Crystal & Symmetry & Theory & Superconducting transition temperature from anisotropic Eliashberg theory [K] \\
\hline
Ca2Rh3Ge & R-3m & anisotropic Eliashberg theory in PBEsol & 0.1 \\
tetragonal dizirconium silicide & No. 140 & anisotropic Eliashberg theory in PBEsol & 0.0 \\
tetragonal Nb$_{2}$MoGe$_{2}$ & No. 127 & anisotropic Eliashberg theory in PBEsol & 3.9 \\